Calculated properties

BiSb$_2$GaTe$_6$ (Cm)
functional: HSE06+D3
mean spacing of the layers: 10.59 Å